Computed values

Sc2Mg3Fe2 in Cmmm | r2SCAN | average Bader volume of Sc 13.0 Å3 | average Bader volume of Mg 21.1 Å3 | average Bader volume of Fe 24.9 Å3
Ag3NiNbO5 in P2/c | r2SCAN+U (remark: the magnetic order is undecided) | total magnetic moment per atom 0.0 μB per atom
zinc blende ZnTe | PBEsol+D3(BJ) | me* 0.09 m_0 [experiment: electron mass 0.122 m_e (cubic)]
SnTi3 in Pm-3m, cubic, Lu at the Sn position, 1 of 8 replaced | r2SCAN+SOC | electronic density of states near the Fermi level (within about 0.4 eV) 1.310 states/eV per atom
CaZr2SO8 in Cmmm | HISS | lowest zone-center optical phonon frequency (negative if imaginary) 55.13 cm⁻¹
Ti3WZrC5 in R3m, rhombohedral | PET-MAD-S 1.6 (machine-learned potential) (remark: without LO-TO splitting) | maximum zone-center phonon frequency (no LO-TO splitting) 709 cm⁻¹
Ag2Cu7 in P-31m, trigonal, shear strain of +4.5% between the [0001] and [1-100] directions | PBEsol | electronic density of states near the Fermi level (within about 0.2 eV) 0.272 states/eV per atom | energy difference ΔE with respect to the unstrained lattice 4.054 meV/atom | shear stress σs 2.095 GPa
C14H15O22S4Sc3 in P-1, triclinic | r2SCAN+rVV10 | me* 4.40 m_0
NpAgCl6 in R-3, rhombohedral | r2SCAN+rVV10 | minimum neptunium–chlorine bond distance d_min 2.53 Å | minimum silver–chlorine bond distance d_min 2.68 Å
Bi2Ca2Ba2Se in I4/mmm, tetragonal | r2SCAN+rVV10 shifted to the HSE06 gap | calculated excess of the optical onset over the energy gap 0.08 eV | lowest photon energy with direct absorption coefficient α_dir ≥ 10 μm⁻¹ 1.75 eV | α_direct at λ = 589 nm 25 per μm | maximum theoretical PV efficiency for a 0.5-micrometer-thick absorber (direct absorption only) 27.8 %
NaSi in C2/c, monoclinic | r2SCAN+rVV10 | modulus of rigidity 13 GPa | Young's modulus E 32 GPa
Ru2LaSiAs in I4mm, tetragonal, (001) biaxial strain, ε = -0.5% | PBEsol (remark: without LO-TO splitting) | maximum zone-center phonon frequency (no LO-TO splitting) 383 cm⁻¹
CdZn2Se3 in Cc | r2SCAN+rVV10 and r2SCAN | stiffness coefficient c11 101 GPa | stiffness coefficient c12 48.1 GPa | stiffness coefficient c13 40.1 GPa | stiffness coefficient c22 102 GPa | stiffness coefficient c23 40.8 GPa | stiffness coefficient c33 105 GPa
CoO2 in I-42d, tetragonal | r2SCAN+U | theoretical density 2.63 g/cm³ | energy relative to competing phases 382 meV/atom
Zr4TiZn3 in P4/mmm | r2SCAN | average spin moment per Ti atom including induced moments 2.34 μ_B
Na4CdU3N8 in R-3m | r2SCAN shifted to the HSE06 gap | calculated excess of the optical onset over the energy gap 0.18 eV | lowest photon energy with direct absorption coefficient α_dir ≥ 10 μm⁻¹ 3.14 eV | α_direct at λ = 589 nm 0.00 per μm | maximum theoretical PV efficiency for a 0.5-micrometer-thick absorber (direct absorption only) 12.4 %
RbNiRhBr6 in P312 | r2SCAN+U+rVV10 | minimum rhodium–bromine bond distance d_min 2.49 Å | minimum nickel–bromine bond distance d_min 2.55 Å | minimum rubidium–bromine bond distance d_min 3.37 Å
hexagonal GeSb2Te4 in R-3m, Sb vacancy | HSE06 | trap level Et − Ev (0/-) 0.00 eV | trap level Et − Ev (-/2-) 0.00 eV | trap level Et − Ev (2-/3-) 0.00 eV
ScCoCa2O6 in P21/c, monoclinic | r2SCAN+U | hole effective mass at 5° from the normal to the ab plane 5.8 m_0 | mh* (5° from a) 10 m_0 | hole effective mass along [010] 12 m_0
NiCaO3 in I4/mcm, tetragonal | r2SCAN+U | L* value 63 | a* value 6 | b* value 2 | chroma (C*ab) 6
Mg2SrAs2 in P-3m1, trigonal, As vacancy | DD-RSH-CAM (remark: further charges may be stable) | trap level Et − Ev (3+/2+) 0.01 eV | trap depth Ec − Et (3+/2+) 2.14 eV | trap level Et − Ev (2+/+) 0.48 eV | trap depth Ec − Et (2+/+) 1.67 eV | trap level Et − Ev (+/0) 2.11 eV | trap depth Ec − Et (+/0) 0.03 eV
SrK2SiO4 in I-42m, tetragonal | SOGGA11 | lowest zone-center optical phonon frequency (negative if imaginary) 34.18 cm⁻¹
MgSc2GeO6 in P-6m2 | SevenNet-0 (machine-learned potential) | Voigt–Reuss–Hill shear modulus 61.07 GPa | VRH Young's modulus 161.8 GPa | C11 233.7 GPa | C12 144.9 GPa | C13 113.3 GPa | C33 190.3 GPa
Zr3GeC in Cmcm | r2SCAN | L* value 72 | a* value -1 | b* value 1 | chroma (C*ab) 1